Simulation summary

Calculations on the (100) surface of Ca₃GaO (calcium gallium oxide) (Pm3̄m) with RPBE yield a DFT-RPBE adsorption energy Ead of molecularly adsorbed N₂ of -0.18 eV.